DFT results

| compound | space group | functional | cell volume V [Å³] | number of formula units Z |
|---|---|---|---|---|
| HfCrFeAl | F-43m | DFT-r2SCAN | 234.2 | 4 |